{"formula": "orthorhombic barium gallium oxide Ba5Ga6O14", "sg": "Cmc21", "xc": "r²SCANh", "net moment per formula unit [μB]": 0.00}
{"formula": "orthorhombic barium lanthanum copper telluride BaLaCuTe3", "sg": "Cmcm", "xc": "r²SCAN+rVV10", "magnetic moment [μB/formula unit]": 0.00}
{"formula": "MnGe", "sg": "P6/mmm", "xc": "hybrid DFT (HSE06)", "magnetic moment [μB/formula unit]": 3.84}
{"formula": "orthorhombic barium strontium yttrium sulfide BaSrY2S5", "sg": "Pnma", "xc": "DFT (r2SCAN)", "total spin moment [μB per formula unit]": 0.00}
{"formula": "tetragonal vanadium(III) oxyfluoride", "sg": "P41212", "xc": "r²SCAN+U", "magnetic moment [μB per formula unit]": 2.00}
{"formula": "monoclinic europium(II) thiosilicate", "sg": "P21/m", "xc": "DFT (r2SCAN)", "remark": "the magnetic order is undecided", "magnetic moment per formula unit [μB]": 14.0}
{"formula": "monoclinic iron nickel selenide Fe3Ni3Se8", "sg": "C2/m", "xc": "DFT (r2SCAN)", "remark": "another spin order may be lower", "total magnetic moment per formula unit [μB]": 3.84}
{"formula": "Zr2ZnIn3", "sg": "I41md", "xc": "DFT (r2SCAN)", "net moment [μB/formula unit]": 0.00}
{"formula": "hexagonal zinc scandium nitride Zn3ScN3", "sg": "P63/mmc", "xc": "DFT (r2SCAN)", "total magnetic moment per formula unit [μB]": 0.00}
{"formula": "tetragonal monostrontium ruthenate", "sg": "I4/mcm", "xc": "DFT (r2SCAN)", "total spin moment [μB/formula unit]": 2.01}
{"formula": "orthorhombic silver platinum zirconium oxide Ag2PtZrO5", "sg": "Pmn21", "xc": "DFT (r2SCAN)", "total magnetic moment [μB per formula unit]": 0.00}
{"formula": "triclinic N2S6O4", "sg": "P1", "xc": "PBE+D3", "total magnetic moment per formula unit [μB]": 0.00}